Calculated properties

crystal, method, remark, 300 K resistivity by the Kubo-Greenwood (KG) method [μΩ-cm]
"Ta–Cu–N glass (51 at.% Ta, 27 at.% Cu and 22 at.% N)", r²SCAN, a learned potential made the glass, 213
"non-crystalline Mo–Ta–Ti (52 at.% Mo, 26 at.% Ta and 22 at.% Ti)", r²SCAN, a learned potential made the glass; some cells are partly ordered, 130
"non-crystalline Mg–Cu–Au (70 at.% Mg, 21 at.% Cu and 9 at.% Au)", r²SCAN, a learned potential made the glass, 60.1